DFT results

HfZrTi₄N₆ [#6] was studied in DFT (PBE), where its conventional cell volume (Z = 1) equals 125.7 Å³ and its volume per atom equals 10.47 Å³. Within DFT (PBEsol), CsCl-type PdMg is found to have a conventional cell volume (2 atoms) of 31.10 Å³. Sc₃RhCu₂Al₃ [#189] was studied in DFT (PBEsol), where its conventional cell volume equals 149.1 Å³ and its number of formula units Z equals 1. Within EAM (force field), Pt₄Pd₃Au₅ [#8] is found to have a conventional cell volume of 376.9 Å³, a number of formula units Z of 2 and a volume per atom of 15.70 Å³. vanadium tetraphosphide [#15] was studied in DFT (PBEsol), where its conventional cell volume (Z = 4) equals 308.1 Å³. Within r2SCAN+D4, CuHgSBr [#51] is found to have a conventional cell volume (Z = 4) of 378.4 Å³ and a volume per atom of 23.65 Å³. CaHgZn₂Te₄ [#82] was studied in DFT (PBEsol), where its conventional cell volume (Z = 2) equals 526.0 Å³. SrLaO₄ [#8] was studied in HSE06 hybrid DFT, where its conventional cell volume equals 200.0 Å³, its number of atoms in the cell equals 12 and its volume per atom equals 16.67 Å³. Within DFT (PBEsol), InGaP2 [Pmn21] is found to have a conventional cell volume (8 atoms) of 180.7 Å³. Within r2SCAN+rVV10, C10H16BrN3 [Cc] is found to have a conventional cell volume (Z = 4) of 1162 Å³. V₇Fe [#139] was studied in r2SCAN meta-GGA, where its conventional cell volume (Z = 2) equals 205.3 Å³. Y₅Bi₄S [#87] was studied in DFT (PBEsol), where its conventional cell volume (Z = 2) equals 567.1 Å³. NaAlVO₄ [#82] was studied in HSEsol, where its conventional cell volume (14 atoms) equals 200.1 Å³. HfPbSi₂O₈ [#35] was studied in DFT (PBE), where its conventional cell volume equals 255.8 Å³, its number of atoms in the cell equals 24 and its volume per atom equals 10.66 Å³. Within DFT (PBEsol), CrFeCo₃Cu₃ [#115] is found to have a conventional cell volume of 86.69 Å³ and a number of atoms in the cell of 8. ordered SrAl₀.₅In₀.₅ [#8] was studied in r2SCAN+D4, where its conventional cell volume equals 310.9 Å³ and its number of atoms in the cell equals 8. BaVO₃Cl [#62] was studied in r2SCAN meta-GGA, where its conventional cell volume (Z = 4) equals 409.4 Å³. Within MACE-MPA-0 (machine-learned potential), Y₄Co₃Zn [#25] is found to have a conventional cell volume of 168.7 Å³, a number of formula units Z of 1 and a volume per atom of 21.09 Å³. Within PBE0, Rb₂MgHgF₆ [#225] is found to have a conventional cell volume of 637.6 Å³, a number of formula units Z of 4 and a volume per atom of 15.94 Å³. Within DFT (PBEsol), AlSn [#156] is found to have a conventional cell volume (Z = 2) of 87.58 Å³. Within r2SCAN meta-GGA, MgNbPt₂ [#139] is found to have a conventional cell volume of 129.1 Å³ and a number of atoms in the cell of 8. Within r2SCAN+rVV10, CsV₂OSe₂ [#123] is found to have a conventional cell volume of 126.5 Å³, a number of formula units Z of 1 and a volume per atom of 21.09 Å³. Within r2SCAN meta-GGA, Hf₂ZrC₃ [#164] is found to have a conventional cell volume of 76.10 Å³ and a number of formula units Z of 1. Within DFT (PBEsol), ScMnIr₄ [#216] (remark: not the ground state) is found to have a conventional cell volume (24 atoms) of 384.6 Å³.